Simulation summary

Compound, Space group, Case, Method, Remark, Result
Al3GaN4, Cm, "Mg dopant on an Al site, Wyckoff site 2a, x = 0.75, y = 0, z = 0.08", r²SCAN with HSE06 band edges, further charges may be stable, (0/-1) level relative to the valence band maximum 0.86 eV; (0/-1) level's depth below the conduction band minimum 4.03 eV
BaBiBS4, C2/m, B vacancy, r²SCAN with HSE06 band edges, -, (+3/+2) level relative to the valence band maximum 1.03 eV; (+3/+2) level's depth below the conduction band minimum 1.75 eV; (+2/+1) level relative to the valence band maximum 1.04 eV; (+2/+1) level's depth below the conduction band minimum 1.75 eV; (+1/-1) level relative to the valence band maximum 1.65 eV; (+1/-1) level's depth below the conduction band minimum 1.14 eV
aluminium nitride, -, defect pair of an Al vacancy defect and a Ca dopant on an Al site, r2SCAN, the host may rearrange around Ca_Al–v_Al(0); the host may rearrange around Ca_Al–v_Al(-1); Ca_Al–v_Al can rearrange into a lower defect, (0/-1) level relative to the valence band maximum 1.28 eV
barium zirconium oxide, I4/mcm, antisite Ba on the Zr sublattice, r²SCAN with HSE06 band edges, -, (0/-2) level relative to the valence band maximum 1.49 eV; (0/-2) level's depth below the conduction band minimum 3.21 eV